Simulation summary

Q: What does r2SCAN+rVV10 give for a randomly mixed alloy of Pt(Se$_{0.8855}$S$_{0.1145}$)$_{2}$ in P$\bar{3}$m1, No. 164?
A: The enthalpy of mixing is 3.1 meV per atom, the regular solution parameter Ω is 0.046 eV per shared site, the D$_{calc}$ is 9.02 g/cm³ and the volume in excess of the Vegard's law prediction is 0.7 %.